Calculated properties

double perovskite LiLa2NbO6, +1% biaxial strain parallel to (001)
functional: r2SCAN
calculated Eg^dir: 4.000 eV

RbNaZnTe2 (C2/c)
functional: r2SCAN+rVV10
hole effective mass along the b axis: 1.0 m0
hole effective mass at 2° from the a axis: 1.1 m0
hole effective mass at 2° from the normal to the ab plane: 2.9 m0